First-principles data

| Crystal | Space group | Theory | Result |
|---|---|---|---|
| TaNb3P4 | Pmm2, no. 25 | PET-MAD-S 1.6 (machine-learned potential) | unit cell volume 262.6 Å³; number of atoms in the cell 16 |
| PdCoSn6 | R-3, no. 148 | DFT (PBEsol) | cell volume (hexagonal axes) 556.3 Å³; number of formula units Z 3 |
| BaIn2Pb6 | Immm, no. 71 | r2SCAN meta-GGA | volume of the unit cell 583.0 Å³; number of atoms in the cell 18 |
| Li2YPt2As2 | R-3m, no. 166 | r2SCAN meta-GGA | cell volume (hexagonal axes, 21 atoms) 378.4 Å³ |
| AsP | Cmc21 | rev-vdW-DF2 | unit-cell volume (Z = 4) 169.9 Å³ |
| Ga4Sb2S9 | P21/m | r²SCAN+rVV10 | unit-cell volume (Z = 2) 648.6 Å³; volume per atom 21.62 Å³ |
| AgTlTe | Pnma, no. 62 | r2SCAN meta-GGA | unit cell volume 342.1 Å³; number of atoms in the cell 12; volume per atom 28.51 Å³ |
| TlGaSeTe | R3m | rev-vdW-DF2 | unit-cell volume (hexagonal axes) 367.6 Å³; number of atoms in the cell 12 |
| AlGa2N3 | P3m1, no. 156 | r2SCAN meta-GGA | cell volume (6 atoms) 66.58 Å³ |
| LiLa2SbO6 | R-3, no. 148 | DFT (PBEsol) | conventional cell volume (hexagonal axes) 373.8 Å³; number of atoms in the cell 30; volume per atom 12.46 Å³ |
| InScN2 | I-42d, no. 122 | DFT (PBE) | cell volume V (16 atoms) 248.2 Å³; volume per atom 15.51 Å³ |
| rock-salt SnAs | Fm-3m | DFT (PBE) | conventional cell volume (8 atoms) 195.5 Å³; volume per atom 24.44 Å³ |
| lithium peroxide | F-43m, no. 216 | MACE-MPA-0 (machine-learned potential) | volume of the conventional unit cell 87.83 Å³; number of atoms in the cell 8 |
| Ca3InGa | Cmcm | r2SCAN meta-GGA | volume of the conventional unit cell (20 atoms) 593.2 Å³ |
| Zr8Sn2N7 | P-3m1 | r²SCAN+rVV10 | conventional cell volume (17 atoms) 242.6 Å³; volume per atom 14.27 Å³ |
| AgZnAuI4 | I-4, no. 82 | r2SCAN meta-GGA | cell volume V (14 atoms) 493.5 Å³; volume per atom 35.25 Å³ |